First-principles data

r2SCAN+rVV10 predicts that a film of cubic AlAs(100) on tetragonal Cu2ZnSnSe4(100) has a work of separation of 2.44 J/m², a shortest distance across of 2.35 Å and an interface dipole of 0.842 eV.
r2SCAN+rVV10 predicts that P63/mmc MoS2(0001) on P-62m CaAgP(10-10) has a work of separation of 0.689 J/m² and a shortest distance across of 2.51 Å.
r2SCAN+rVV10 predicts that a film of fcc Al(110) on hexagonal Zr5Si3(10-10) has a work of separation of 3.20 J/m², a shortest distance across of 2.53 Å and a contact potential of 0.567 eV.
r2SCAN+rVV10 predicts that a film of body-centered tetragonal In(110) on tetragonal TiAlN2(001) [rock salt (100)], fit 2 has a work of separation of 1.38 J/m², a shortest distance across of 2.64 Å and a contact potential of 2.38 eV.
r2SCAN+rVV10 gives a film of zinc-blende ZnTe(110) on orthorhombic PbO(100) a work of separation of 0.226 J/m², a shortest distance across of 3.89 Å and an interface dipole of 0.100 eV.
r2SCAN+rVV10 predicts that a film of cuprite Cu2O(110) on orthorhombic SnS(100) has a work of separation of 1.01 J/m², a shortest distance across of 2.14 Å and an interface dipole of 0.45 eV.
r2SCAN+rVV10 gives Cmcm V2B3(111) on Fm-3m YH2(111) a work of separation of 2.24 J/m², a shortest distance across of 1.82 Å and a contact potential of 1.92 eV.
r2SCAN+rVV10 predicts that a film of tetragonal KrF2(101) on rhombohedral Ba3As2O8(01-12) has a work of separation of 0.43 J/m², a shortest distance across of 2.41 Å and an interface dipole of 1.60 eV.